Simulation summary

We ran HSE06 hybrid DFT on Li2CuAlSiS5 (P1) and found that its cell volume is 760.8 Å³ and its number of formula units Z is 4.

When C26H38N4O8P2 (P-1) is calculated with r2SCAN+rVV10, the volume of the unit cell is 660.7 Å³ and the number of atoms in the cell is 78.

We ran HSE06 hybrid DFT on tetragonal lithium orthoniobate (I-42m, tetragonal) and found that its volume of the conventional unit cell is 182.0 Å³, its number of atoms in the cell is 16 and its volume per atom is 11.37 Å³.

We ran rev-vdW-DF2 on trigonal CuGe2SnTe5 (P3m1, trigonal) and found that its volume of the unit cell (9 atoms) is 241.5 Å³.